DFT results

[HSE06+SOC] AgAuSe3Te (P21/m, #11): undoped Seebeck coefficient (third, 300 K) = 49 μV/K, undoped Seebeck coefficient (third, 600 K) = 66 μV/K, undoped Seebeck coefficient (third, 900 K) = 71 μV/K
[r2SCAN+SOC] Au3GeP7 (P21/m) (remark: The undoped crystal's own electrons and holes change the coefficient by 10 μV/K or more up to 10²⁰ per cm³ at 300 K, up to 10²¹ at 600 K and up to 10²¹ at 900 K, and the second set's often at heavier doping and lower temperature too. Those values hang on the overlap, and on giving electrons and holes the same relaxation time. r2SCAN can close a real gap. HSE06 gives these bands no gap): undoped Seebeck coefficient (third, 300 K) = 30 μV/K, undoped Seebeck coefficient (third, 600 K) = 37 μV/K, undoped Seebeck coefficient (third, 900 K) = 36 μV/K
[r2SCAN+SOC] AlMnSi (I4mm, #107) (remark: The undoped crystal's own electrons and holes change the coefficient by 10 μV/K or more up to 10¹⁸ per cm³ at 600 K and up to 10¹⁹ at 900 K, and the second set's often at heavier doping and lower temperature too. Those values, of which some even have their sign reversed, hang on the gap, and on giving electrons and holes the same relaxation time. HSE06 gives these bands a gap of 2.00 eV): undoped Seebeck coefficient (a, 600 K) = 190 μV/K, undoped Seebeck coefficient (a, 900 K) = 84 μV/K, undoped Seebeck coefficient (c, 600 K) = -927 μV/K, undoped Seebeck coefficient (c, 900 K) = -624 μV/K
[HSE06+SOC] AsAuSn (C2, #5): undoped Seebeck coefficient (best conducting, 300 K) = 15 μV/K, undoped Seebeck coefficient (best conducting, 600 K) = 25 μV/K, undoped Seebeck coefficient (best conducting, 900 K) = 26 μV/K, undoped Seebeck coefficient (second, 300 K) = -156 μV/K, undoped Seebeck coefficient (second, 600 K) = -133 μV/K, undoped Seebeck coefficient (second, 900 K) = -94 μV/K
[r2SCAN+SOC] Ga4GeSb2Te (I-42m) (remark: The undoped crystal's own electrons and holes change the coefficient by 10 μV/K or more up to 10¹⁸ per cm³ at 600 K and up to 10¹⁹ at 900 K, and the second set's often at heavier doping and lower temperature too. Those values, of which some even have their sign reversed, hang on the gap, and on giving electrons and holes the same relaxation time. r2SCAN usually makes a gap too narrow. HSE06 gives these bands a gap of 0.74 eV): undoped Seebeck coefficient (300 K) = -336 μV/K, undoped Seebeck coefficient (600 K) = -194 μV/K, undoped Seebeck coefficient (900 K) = -147 μV/K
[HSE06+SOC] AuF (gold monofluoride) (P21/m, #11): undoped Seebeck coefficient (third, 300 K) = -465 μV/K, undoped Seebeck coefficient (third, 600 K) = -380 μV/K, undoped Seebeck coefficient (third, 900 K) = -348 μV/K
[HSE06+SOC] Al4C5Zr2 (R-3m, #166): undoped Seebeck coefficient (a, 300 K) = -12 μV/K, undoped Seebeck coefficient (a, 600 K) = -21 μV/K, undoped Seebeck coefficient (a, 900 K) = -25 μV/K, undoped Seebeck coefficient (c, 300 K) = 1 μV/K, undoped Seebeck coefficient (c, 600 K) = 5 μV/K, undoped Seebeck coefficient (c, 900 K) = 16 μV/K
[r2SCAN+SOC] BeCdP4Sn2 (I-4, #82): undoped Seebeck coefficient (600 K) = -209 μV/K, undoped Seebeck coefficient (900 K) = -89 μV/K
[r2SCAN+SOC] GeAsP (P21) (remark: The undoped crystal's own electrons and holes change the coefficient by 10 μV/K or more up to 10¹⁸ per cm³ at 900 K, and the second set's often at heavier doping and lower temperature too. Those values hang on the gap, and on giving electrons and holes the same relaxation time. r2SCAN usually makes a gap too narrow. HSE06 gives these bands a gap of 1.42 eV): undoped Seebeck coefficient (best conducting, 600 K) = -59 μV/K, undoped Seebeck coefficient (best conducting, 900 K) = -35 μV/K, undoped Seebeck coefficient (second, 600 K) = -331 μV/K, undoped Seebeck coefficient (second, 900 K) = -252 μV/K, undoped Seebeck coefficient (third, 600 K) = -448 μV/K, undoped Seebeck coefficient (third, 900 K) = -308 μV/K
[HSE06+SOC] Ba2GaPSn (P21/m, #11): undoped Seebeck coefficient (300 K) = 153 μV/K, undoped Seebeck coefficient (600 K) = 85 μV/K, undoped Seebeck coefficient (900 K) = 58 μV/K
[r2SCAN+SOC] La2O5Pd2 (P42/m, #84) (remark: The undoped crystal's own electrons and holes change the coefficient by 10 μV/K or more up to 10¹⁸ per cm³ at 900 K, and the second set's often at heavier doping and lower temperature too. Those values hang on the gap, and on giving electrons and holes the same relaxation time. r2SCAN usually makes a gap too narrow. HSE06 gives these bands a gap of 2.84 eV; The holes are so heavy that they may hop rather than move in bands, which the calculation assumes): undoped Seebeck coefficient (900 K) = -638 μV/K
[HSE06+SOC] AgBiK2 (Cmcm, #63): undoped Seebeck coefficient (600 K) = -594 μV/K, undoped Seebeck coefficient (900 K) = -421 μV/K
[HSE06+SOC] perovskite barium zirconium trisulfide: undoped Seebeck coefficient (900 K) = -767 μV/K